Computed values

| Compound | Space group | Case | experiment | Method | Remark | Result |
|---|---|---|---|---|---|---|
| Ra3PoSe2 | P-3m1, No. 164 | - | - | r2SCAN+rVV10 shifted to the HSE06 gap | - | refractive index at long wavelengths 2.30; electronic permittivity 5.27; refractive index at 589 nm 2.50; birefringence at long wavelengths 0.008; birefringence at 589 nm 0.010; onset of direct absorption at 1 per μm 2.49 eV |
| Au6CdAg | Cmmm, No. 65 | - | - | vdW-DF-cx | - | density of states within about 0.2 eV of the Fermi level 0.271 states/eV per atom |
| Hf2CO | P4/mmm, No. 123 | - | - | DFT-PBEsol | - | energy of formation -1.73 eV/atom |
| LaPdZnGe2 | I-4m2 | +2% biaxial strain in the (110) plane | - | DFT-PBEsol | - | lowest optical phonon at the zone centre (negative if imaginary) 37.30 cm⁻¹ |
| Zr2Co6C | Fm-3m | - | - | DFT-r2SCAN | - | mean Bader basin volume (Zr) 11.9 Å³; mean Bader basin volume (Co) 12.1 Å³; mean Bader basin volume (C) 8.0 Å³ |
| zircon erbium vanadate | - | - | - | DFT-r2SCAN | - | strongest infrared line 799 cm-1; strongest infrared line's intensity 2807 km/mol; total infrared intensity 5533 km/mol; highest polar longitudinal frequency 974 cm-1 |
| Y2Zn6Sn3 | P-62m, No. 189 | - | - | DFT-r2SCAN | - | permittivity at 633 nm (ε1) 9.0; permittivity at 633 nm (ε2) 42 |
| AcAlWO6 | P-31c, No. 163 | - | - | DFT-r2SCAN | - | field gradient Vzz (Al) -0.43 ×10²¹ V/m²; field gradient's asymmetry (Al) 0.00; quadrupole coupling size (Al) 1.52 MHz; highest NQR line (Al) 0.455 MHz; field gradient Vzz (Ac) -17.9 ×10²¹ V/m²; field gradient's asymmetry (Ac) 0.00 |
| SrCu2Se2 | C2/c, No. 15 | - | - | DD-r2SCANH | - | calculated smallest direct gap 2.029 eV |
| Ca7Mg3 | C2/m | - | - | DFT-r2SCAN | - | colour CIELAB (L*) 88; colour CIELAB (a*) -2; colour CIELAB (b*) 10; colour CIELAB (C*) 10 |
| Mn6AlSi | P4/mmm | - | - | DFT-r2SCAN | - | volume 12.7 Å³/atom |
| ZnBeGe2N4 | I-4 | at 600 K | - | DFT-r2SCAN | - | lattice thermal conductivity within one 100 nm grain (a) 11 W/(m K); lattice thermal conductivity within one 100 nm grain (b) 11 W/(m K); lattice thermal conductivity within one 100 nm grain (c) 12 W/(m K) |
| strontium tantalum oxynitride (SrTaO2N) | Cc, No. 9 | - | - | DFT-r2SCAN | - | mean phonon frequency (Sr) 129 cm-1; mean phonon frequency (Ta) 180 cm-1; mean phonon frequency (O) 394 cm-1; mean phonon frequency (N) 517 cm-1 |
| MnIn4 | Im-3m, No. 229 | - | - | r2SCAN with spin–orbit coupling | - | orbital moments (spins along a, Mn) -0.009 μB |
| Fe2Rh5Zn | I4/mmm, No. 139 | - | - | DFT-r2SCAN | metallic, and in good metals electrons carry most of the heat | bulk over shear modulus 2.55; longitudinal sound speed 5.57 km/s; transverse sound speed 2.82 km/s; mean sound speed 3.17 km/s; Debye temperature 396 K; minimum lattice thermal conductivity 1.1 W/(m K) |
| SmPtGe2 | Immm | - | - | DFT-r2SCAN | - | plasma frequency 3.41 eV; rms Fermi velocity 5.54 ×10⁵ m/s; resistivity times mean free path 25.4 ×10⁻¹⁶ Ω m²; lowest plasma frequency 2.45 eV; highest plasma frequency 4.05 eV; resistivity times mean free path along best axis 18.9 ×10⁻¹⁶ Ω m² |
| pyrochlore Nd2Tc2O7 | - | evaluated at temperature T = 300 K | - | DFT-r2SCAN | - | frequency below which heat is carried in 100 nm grains (50%) 74 cm-1; frequency below which heat is carried in 100 nm grains (90%) 247 cm-1 |
| Ba2Cu2O3 | C2/m, No. 12 | valence-band holes | - | r2SCAN with spin–orbit coupling | The holes are so heavy that they may hop rather than move in bands, which the calculation assumes | Seebeck coefficient at 300 K (doping 1e+18 per cm³) 808 μV/K; Seebeck coefficient at 300 K (doping 1e+19 per cm³) 609 μV/K; Seebeck coefficient at 300 K (doping 1e+20 per cm³) 412 μV/K; Seebeck coefficient at 300 K (doping 1e+21 per cm³) 220 μV/K |
| CaEuAu2In4 | Amm2, No. 38 | - | - | DFT-r2SCAN | - | energy of formation -0.65 eV/atom |
| MnFeTe4 | C2/m, No. 12 | - | - | r2SCAN+rVV10 | - | site moments (Mn) 3.62 μB |
| copper (Cu) | I4/mmm, No. 139 | - | Cu (Fm-3m): band gap = 0 eV (a metal, no gap) | MS2 | - | calculated band gap 0.00 eV |
| Mg2PtGa | F-43m, No. 216 | (110) slab | - | DFT-r2SCAN | - | work function 3.70 eV |
| bismuth pyrotitanate (Bi2Ti2O7) | C2/m, No. 12 | CB electrons | - | HSE06 with spin–orbit coupling | - | highest power factor over relaxation time (with a coefficient of at least 100 microvolt per K, 300 K) 3.8 ×10¹⁰ W/(m K² s) |
| CuIn2PSe2 | I-4m2, No. 119 | - | - | r2SCAN with spin–orbit coupling | The undoped crystal's own electrons and holes change the coefficient by 10 μV/K or more up to 10¹⁸ per cm³ at 300 K, up to 10¹⁹ at 600 K and up to 10²⁰ at 900 K, and the second set's often at heavier doping and lower temperature too. Those values, of which some even have their sign reversed, hang on the gap, and on giving electrons and holes the same relaxation time. r2SCAN usually makes a gap too narrow | undoped conductivity over relaxation time (600 K) 0.85 ×10¹⁸ per Ω m s; undoped conductivity over relaxation time (900 K) 2.1 ×10¹⁸ per Ω m s |